Simulation summary

DFT (r2SCAN) predicts that Re2N in P63/mmc has a volume of the unit cell (6 atoms) of 68.46 Å³ and a volume per atom of 11.41 Å³.